Calculated properties

* C2H18N8O8P2 (space group P-1), holes: HSE06 + spin-orbit coupling Seebeck coefficient α for a doping density of 1e+18/cm³ at 600 K 721 μV K⁻¹, Seebeck coefficient α for a doping density of 1e+19/cm³ at 600 K 522 μV K⁻¹, Seebeck coefficient α for a doping density of 1e+20/cm³ at 600 K 324 μV K⁻¹, Seebeck coefficient α for a doping density of 1e+21/cm³ at 600 K 127 μV K⁻¹
* SrCaSn2O6 (space group Pmn21), n-type conduction: r2SCAN + spin-orbit coupling Seebeck coefficient α for a doping density of 1e+18/cm³ at 600 K -464 μV K⁻¹, Seebeck coefficient α for a doping density of 1e+19/cm³ at 600 K -269 μV K⁻¹, Seebeck coefficient α for a doping density of 1e+20/cm³ at 600 K -104 μV K⁻¹
* Sr2Mg2As3 (space group C2/m), n-type conduction: HSE06 + spin-orbit coupling Seebeck coefficient α for a doping density of 1e+18/cm³ at 600 K -573 μV K⁻¹, Seebeck coefficient α for a doping density of 1e+19/cm³ at 600 K -375 μV K⁻¹, Seebeck coefficient α for a doping density of 1e+20/cm³ at 600 K -180 μV K⁻¹
* Sr4Mg3F14 (space group P-62m), p-type conduction: r2SCAN + spin-orbit coupling (remark: The holes are so heavy that they may hop rather than move in bands, which the calculation assumes) Seebeck coefficient α for a doping density of 1e+18/cm³ at 600 K 859 μV K⁻¹, Seebeck coefficient α for a doping density of 1e+19/cm³ at 600 K 661 μV K⁻¹, Seebeck coefficient α for a doping density of 1e+20/cm³ at 600 K 463 μV K⁻¹, Seebeck coefficient α for a doping density of 1e+21/cm³ at 600 K 268 μV K⁻¹
* TmAgSi (space group P-62m), p-type conduction: r2SCAN + spin-orbit coupling (remark: The undoped crystal's own electrons and holes change the coefficient by 10 μV/K or more up to 10²¹ per cm³ at 300 K, up to 10²¹ at 600 K and up to 10²¹ at 900 K, and the second set's often at heavier doping and lower temperature too. Those values, of which some even have their sign reversed, hang on the overlap, and on giving electrons and holes the same relaxation time. r2SCAN can close a real gap. In the DFT code and without spin-orbit coupling, HSE06 gives these bands no gap) Seebeck coefficient α for a doping density of 1e+18/cm³ at 600 K -15 μV K⁻¹, Seebeck coefficient α for a doping density of 1e+19/cm³ at 600 K -14 μV K⁻¹, Seebeck coefficient α for a doping density of 1e+20/cm³ at 600 K -10 μV K⁻¹, Seebeck coefficient α for a doping density of 1e+21/cm³ at 600 K 43 μV K⁻¹
* BaAg2GeSe4 (space group I222), p-type conduction: r2SCAN + spin-orbit coupling (remark: The undoped crystal's own electrons and holes change the coefficient by 10 μV/K or more up to 10¹⁸ per cm³ at 600 K and up to 10¹⁹ at 900 K, and the second set's often at heavier doping and lower temperature too. Those values hang on the gap, and on giving electrons and holes the same relaxation time. r2SCAN usually makes a gap too narrow. HSE06 gives these bands a gap of 0.93 eV) Seebeck coefficient α for a doping density of 1e+18/cm³ at 600 K 360 μV K⁻¹, Seebeck coefficient α for a doping density of 1e+19/cm³ at 600 K 269 μV K⁻¹, Seebeck coefficient α for a doping density of 1e+20/cm³ at 600 K 106 μV K⁻¹
* La2ZrS5 (space group Pnma), n-type conduction: r2SCAN + spin-orbit coupling Seebeck coefficient α for a doping density of 1e+18/cm³ at 600 K -564 μV K⁻¹, Seebeck coefficient α for a doping density of 1e+19/cm³ at 600 K -368 μV K⁻¹, Seebeck coefficient α for a doping density of 1e+20/cm³ at 600 K -182 μV K⁻¹, Seebeck coefficient α for a doping density of 1e+21/cm³ at 600 K -56 μV K⁻¹
* Y2Ru3Ge5 (space group Ibam), n-type conduction: r2SCAN + spin-orbit coupling (remark: The undoped crystal's own electrons and holes change the coefficient by 10 μV/K or more up to 10²¹ per cm³ at 300 K, up to 10²¹ at 600 K and up to 10²¹ at 900 K, and the second set's often at heavier doping and lower temperature too. Those values, of which some even have their sign reversed, hang on the overlap, and on giving electrons and holes the same relaxation time. HSE06 gives these bands no gap) Seebeck coefficient α for a doping density of 1e+18/cm³ at 600 K 9 μV K⁻¹, Seebeck coefficient α for a doping density of 1e+19/cm³ at 600 K 9 μV K⁻¹, Seebeck coefficient α for a doping density of 1e+20/cm³ at 600 K 4 μV K⁻¹, Seebeck coefficient α for a doping density of 1e+21/cm³ at 600 K -16 μV K⁻¹
* Zn2GaPN4 (space group I-4), electrons: r2SCAN + spin-orbit coupling Seebeck coefficient α for a doping density of 1e+18/cm³ at 600 K -429 μV K⁻¹, Seebeck coefficient α for a doping density of 1e+19/cm³ at 600 K -237 μV K⁻¹, Seebeck coefficient α for a doping density of 1e+20/cm³ at 600 K -84 μV K⁻¹
* Li6O(PO4)Br (space group F-43m), p-type conduction: HSE06 + spin-orbit coupling (remark: The holes are so heavy that they may hop rather than move in bands, which the calculation assumes) Seebeck coefficient α for a doping density of 1e+18/cm³ at 600 K 894 μV K⁻¹, Seebeck coefficient α for a doping density of 1e+19/cm³ at 600 K 696 μV K⁻¹, Seebeck coefficient α for a doping density of 1e+20/cm³ at 600 K 498 μV K⁻¹, Seebeck coefficient α for a doping density of 1e+21/cm³ at 600 K 298 μV K⁻¹
* BaScF5 (space group C2/c), n-type conduction: r2SCAN + spin-orbit coupling (remark: The electrons are so heavy that they may hop rather than move in bands, which the calculation assumes) Seebeck coefficient α for a doping density of 1e+18/cm³ at 600 K -834 μV K⁻¹, Seebeck coefficient α for a doping density of 1e+19/cm³ at 600 K -636 μV K⁻¹, Seebeck coefficient α for a doping density of 1e+20/cm³ at 600 K -437 μV K⁻¹, Seebeck coefficient α for a doping density of 1e+21/cm³ at 600 K -237 μV K⁻¹
* CuAu-ordered GaAlAs2 (space group P-4m2), p-type conduction: r2SCAN + spin-orbit coupling Seebeck coefficient α for a doping density of 1e+18/cm³ at 600 K 587 μV K⁻¹, Seebeck coefficient α for a doping density of 1e+19/cm³ at 600 K 391 μV K⁻¹, Seebeck coefficient α for a doping density of 1e+20/cm³ at 600 K 210 μV K⁻¹, Seebeck coefficient α for a doping density of 1e+21/cm³ at 600 K 86 μV K⁻¹